Computed values

crystal  space group  theory  result
Li2PrCoH8  #164  r2SCAN  mean net atomic charge of Li from Bader analysis 0.88 e; mean net atomic charge of Pr from Bader analysis 1.98 e; mean net atomic charge of Co from Bader analysis 0.25 e; mean net atomic charge of H from Bader analysis -0.50 e
MgGa2SnN4  #121  r2SCAN  mean net atomic charge of Mg from Bader analysis 1.69 e; mean net atomic charge of Ga from Bader analysis 1.63 e; mean net atomic charge of Sn from Bader analysis 1.97 e; mean net atomic charge of N from Bader analysis -1.73 e
Ag2HgI4 (silver mercuric iodide)  #111  r2SCAN+rVV10  mean net atomic charge of Ag from Bader analysis 0.33 e; mean net atomic charge of Hg from Bader analysis 0.45 e; mean net atomic charge of I from Bader analysis -0.27 e
Ni5GaB  #123  r2SCAN  mean net atomic charge of Ni from Bader analysis -0.03 e; mean net atomic charge of Ga from Bader analysis 0.45 e; mean net atomic charge of B from Bader analysis -0.28 e
Ba3Pd2In9  #71  r2SCAN  mean net atomic charge of Ba from Bader analysis 1.20 e; mean net atomic charge of Pd from Bader analysis -0.78 e; mean net atomic charge of In from Bader analysis -0.23 e
Ba6Pd2AgAu  #146  r2SCAN  mean net atomic charge of Ba from Bader analysis 1.03 e; mean net atomic charge of Pd from Bader analysis -1.65 e; mean net atomic charge of Ag from Bader analysis -1.36 e; mean net atomic charge of Au from Bader analysis -1.53 e
Au2Zn3  #63  r2SCAN  mean net atomic charge of Au from Bader analysis -0.71 e; mean net atomic charge of Zn from Bader analysis 0.47 e
MgSe (magnesium selenide)  #59  r2SCAN+rVV10  mean net atomic charge of Mg from Bader analysis 1.65 e; mean net atomic charge of Se from Bader analysis -1.65 e
caesium-I  -  r2SCAN  mean net atomic charge of Cs from Bader analysis 0.03 e
YMnNiC2  #119  r2SCAN  mean net atomic charge of Y from Bader analysis 1.77 e; mean net atomic charge of Mn from Bader analysis 0.75 e; mean net atomic charge of Ni from Bader analysis 0.23 e; mean net atomic charge of C from Bader analysis -1.37 e
Sr3Rh2O7  I4/mmm  r2SCAN  mean net atomic charge of Sr from Bader analysis 1.62 e; mean net atomic charge of Rh from Bader analysis 1.64 e; mean net atomic charge of O from Bader analysis -1.16 e
Sr2ScS3  #164  r2SCAN  mean net atomic charge of Sr from Bader analysis 1.46 e; mean net atomic charge of Sc from Bader analysis 1.71 e; mean net atomic charge of S from Bader analysis -1.55 e
CdI2-type hafnium(IV) selenide  -  r2SCAN+rVV10  mean net atomic charge of Hf from Bader analysis 2.09 e; mean net atomic charge of Se from Bader analysis -1.04 e
La3IrSn2  #62  r2SCAN  mean net atomic charge of La from Bader analysis 1.38 e; mean net atomic charge of Ir from Bader analysis -1.65 e; mean net atomic charge of Sn from Bader analysis -1.24 e
InTa4Te6Se2  #44  r2SCAN+rVV10  mean net atomic charge of In from Bader analysis 0.76 e; mean net atomic charge of Ta from Bader analysis 1.28 e; mean net atomic charge of Te from Bader analysis -0.68 e; mean net atomic charge of Se from Bader analysis -0.89 e
Sc3HfPt2  #26  r2SCAN  mean net atomic charge of Sc from Bader analysis 1.51 e; mean net atomic charge of Hf from Bader analysis 1.40 e; mean net atomic charge of Pt from Bader analysis -2.96 e
NbV2Sn  #123  r2SCAN  mean net atomic charge of Nb from Bader analysis 0.12 e; mean net atomic charge of V from Bader analysis 0.44 e; mean net atomic charge of Sn from Bader analysis -0.99 e
MnFeAs  #189  r2SCAN  mean net atomic charge of Mn from Bader analysis 0.82 e; mean net atomic charge of Fe from Bader analysis 0.27 e; mean net atomic charge of As from Bader analysis -1.09 e
La4Rh7P6  #229  r2SCAN  mean net atomic charge of La from Bader analysis 1.59 e; mean net atomic charge of Rh from Bader analysis -0.35 e; mean net atomic charge of P from Bader analysis -0.66 e
Cs3K2ScF9  P-3m1  r2SCAN  mean net atomic charge of Cs from Bader analysis 0.93 e; mean net atomic charge of K from Bader analysis 0.88 e; mean net atomic charge of Sc from Bader analysis 2.23 e; mean net atomic charge of F from Bader analysis -0.75 e
Ni2Si  Cmcm  r2SCAN  mean net atomic charge of Ni from Bader analysis -0.22 e; mean net atomic charge of Si from Bader analysis 0.45 e
Ag2Au2Sb  #127  r2SCAN  mean net atomic charge of Ag from Bader analysis 0.21 e; mean net atomic charge of Au from Bader analysis -0.37 e; mean net atomic charge of Sb from Bader analysis 0.32 e
Cu6Zn8Ga  #148  r2SCAN  mean net atomic charge of Cu from Bader analysis -0.30 e; mean net atomic charge of Zn from Bader analysis 0.20 e; mean net atomic charge of Ga from Bader analysis 0.22 e
Ba2SnTeS5  #36  r2SCAN+rVV10  mean net atomic charge of Ba from Bader analysis 1.51 e; mean net atomic charge of Sn from Bader analysis 1.32 e; mean net atomic charge of Te from Bader analysis 0.76 e; mean net atomic charge of S from Bader analysis -1.02 e
Li2MgPd2In2  R-3m  r2SCAN  mean net atomic charge of Li from Bader analysis 0.85 e; mean net atomic charge of Mg from Bader analysis 1.58 e; mean net atomic charge of Pd from Bader analysis -1.37 e; mean net atomic charge of In from Bader analysis -0.28 e
Ti5MnCo4  #123  r2SCAN  mean net atomic charge of Ti from Bader analysis 1.29 e; mean net atomic charge of Mn from Bader analysis -1.23 e; mean net atomic charge of Co from Bader analysis -1.30 e
LiInPaSe3  P21/m  r2SCAN+rVV10  mean net atomic charge of Li from Bader analysis 0.87 e; mean net atomic charge of In from Bader analysis 0.66 e; mean net atomic charge of Pa from Bader analysis 2.08 e; mean net atomic charge of Se from Bader analysis -1.20 e
VOTe  #59  r2SCAN+rVV10  mean net atomic charge of V from Bader analysis 1.70 e; mean net atomic charge of O from Bader analysis -1.19 e; mean net atomic charge of Te from Bader analysis -0.51 e
ScZr4Ti  #15  r2SCAN  mean net atomic charge of Sc from Bader analysis 1.10 e; mean net atomic charge of Zr from Bader analysis -0.22 e; mean net atomic charge of Ti from Bader analysis -0.20 e
BiMnSe2Br  Pnma  r2SCAN+rVV10  mean net atomic charge of Bi from Bader analysis 1.16 e; mean net atomic charge of Mn from Bader analysis 1.23 e; mean net atomic charge of Se from Bader analysis -0.85 e; mean net atomic charge of Br from Bader analysis -0.69 e
MgPd8Au2  C2/m  r2SCAN  mean net atomic charge of Mg from Bader analysis 1.62 e; mean net atomic charge of Pd from Bader analysis -0.17 e; mean net atomic charge of Au from Bader analysis -0.14 e
Ba2Au4GaSn3  #115  r2SCAN  mean net atomic charge of Ba from Bader analysis 1.31 e; mean net atomic charge of Au from Bader analysis -0.97 e; mean net atomic charge of Ga from Bader analysis 0.27 e; mean net atomic charge of Sn from Bader analysis 0.33 e